First-principles data

r²SCAN+rVV10 predicts that LaCuSe2 in P3m1, No. 156 has a first-neighbor distance r(Cu–Se) of 2.42 Å and a first-neighbor distance r(La–Se) of 2.93 Å.
DFT-r2SCAN gives La5Ir2O12 in C2/m, No. 12 a first-neighbor distance r(Ir–O) of 1.96 Å and a first-neighbor distance r(La–O) of 2.43 Å.
DFT-r2SCAN gives La2Au3Ga5 in Ibam, No. 72 a first-neighbor distance r(Au–Ga) of 2.52 Å and a first-neighbor distance r(La–Ga) of 3.29 Å.
DFT-r2SCAN gives Sr3TcO6 in P2_1/c, No. 14 a first-neighbor distance r(Tc–O) of 1.88 Å and a first-neighbor distance r(Sr–O) of 2.43 Å.
r²SCAN+rVV10 predicts that KAmSe2 in R-3m, No. 166 has a first-neighbor distance r(Am–Se) of 2.93 Å and a first-neighbor distance r(K–Se) of 3.30 Å.
DFT-r2SCAN predicts that RuPdIn2 in P4/mmm, No. 123 has a first-neighbor distance r(Ru–In) of 2.77 Å and a first-neighbor distance r(Pd–In) of 2.83 Å.
DFT-r2SCAN predicts that Sc2ZrZn in P4/mmm has a first-neighbor distance r(Sc–Zn) of 2.90 Å and a first-neighbor distance r(Sc–Zr) of 3.22 Å.
DFT-r2SCAN predicts that Ag8InSn2 in C2/m, No. 12 has a first-neighbor distance r(Ag–Ag) of 2.73 Å, a first-neighbor distance r(Ag–In) of 2.78 Å and a first-neighbor distance r(Ag–Sn) of 2.81 Å.
DFT-r2SCAN predicts that Sr2Pt3ZnAs4 in P-4m2, No. 115 has a first-neighbor distance r(Pt–As) of 2.51 Å, a first-neighbor distance r(Zn–As) of 2.62 Å and a first-neighbor distance r(Sr–As) of 3.34 Å.
DFT-r2SCAN gives MgSe2 in Pnnm, No. 58 a first-neighbor distance r(Se–Se) of 2.38 Å and a first-neighbor distance r(Mg–Se) of 2.71 Å.
DFT-r2SCAN gives Pt2BiTe in P-6m2, No. 187 a first-neighbor distance r(Pt–Pt) of 2.75 Å, a first-neighbor distance r(Pt–Te) of 2.85 Å and a first-neighbor distance r(Pt–Bi) of 2.86 Å.
DFT-r2SCAN predicts that W3Ga in Pm-3n, No. 223 has a first-neighbor distance r(W–W) of 2.48 Å and a first-neighbor distance r(W–Ga) of 2.78 Å.
DFT-r2SCAN predicts that CuAuSe3S in P2_1/m, No. 11 has a first-neighbor distance r(Cu–S) of 2.28 Å, a first-neighbor distance r(Au–S) of 2.38 Å and a first-neighbor distance r(Se–Se) of 2.40 Å.
DFT-r2SCAN gives K3PdRh3O8 in R-3m a first-neighbor distance r(Pd–O) of 2.05 Å, a first-neighbor distance r(Rh–O) of 2.06 Å and a first-neighbor distance r(K–O) of 2.65 Å.
DFT-r2SCAN predicts that ZrCrAl5 in P4/mmm has a first-neighbor distance r(Cr–Al) of 2.52 Å, a first-neighbor distance r(Al–Al) of 2.80 Å and a first-neighbor distance r(Zr–Al) of 2.91 Å.
r²SCAN+rVV10 gives CsTcH2Br8 in P-1, No. 2 a first-neighbor distance r(H–Br) of 1.49 Å, a first-neighbor distance r(Tc–Br) of 2.49 Å and a first-neighbor distance r(Cs–Br) of 3.61 Å.